NiHf$_{11}$O$_{24}$ (space group P-1); DFT (r2SCAN); G 98 GPa; modulus of elasticity 255 GPa
Sc$_5$Al$_3$ (space group I4/mmm); DFT (r2SCAN); worst-axis ρ$_{0λ}$ 49.6 ×10⁻¹⁶ Ω m²
Ba$_3$Ir$_2$O$_9$ (space group R-3c); DFT (r2SCAN); formation energy from the elements -1.9 eV atom⁻¹
BaAu$_2$PbTe$_4$ (space group I222); r²SCAN+SOC; formation energy from the elements -0.6 eV atom⁻¹
Tl$_2$Cu$_2$SnS$_4$ (space group Ibam); r²SCANh; theoretical smallest direct gap 1.53 eV; ρ$_{calc}$ 6.27 g/cc; ΔE vs. competing phases 17 meV per atom
Ba$_2$ZnSbP (space group P2$_1$/m), mobile holes (h⁺); HSE06 with spin–orbit coupling; thermopower at 300 K for a doping level of 1e+18 cm⁻³ 380 μV K⁻¹; thermopower at 300 K for a doping level of 1e+19 cm⁻³ 196 μV K⁻¹; thermopower at 300 K for a doping level of 1e+20 cm⁻³ 71 μV K⁻¹
Sb$_6$S$_3$Se$_2$Te$_4$ (space group Cm), nanosheet, layer count 1; PBEsol+D3(BJ) (remark: doubtful); surface electron affinity (EA) 4.3 eV
CaZrSeO6 (space group P312), +0.8% biaxial strain in the (11-20) plane; DFT-PBEsol (remark: doubtful); orientationally averaged effective hole mass (harmonic average) 5.849 m_0
Nb4AgAu5 (space group P4/mmm); DFT (r2SCAN); Im ε$_{inter}$ at ħω = 3 eV 13; Im ε$_{inter}$ at ħω = 5 eV 7.9
InZr4Se8 (space group R-3m); r²SCAN+rVV10; worst-axis ρ$_{0λ}$ 242 ×10⁻¹⁶ Ω m²
Sr2Pd9Al16 (space group Immm); DFT (r2SCAN); average Bader volume of Sr 18.2 Å^3; average Bader volume of Pd 30.0 Å^3; average Bader volume of Al 9.5 Å^3
W2CrAl (space group Immm); DFT (r2SCAN); 5d-projected electron count per W site in the occupied bands 5.0; normalized first moment of the occupied W 5d projected density of states about E$_F$ -2.84 eV; 3d-projected electron count per Cr site in the occupied bands 5.1; normalized first moment of the occupied Cr 3d projected density of states about E$_F$ -2.08 eV; 3p-projected electron count per Al site in the occupied bands 2.4; normalized first moment of the occupied Al 3p projected density of states about E$_F$ -3.59 eV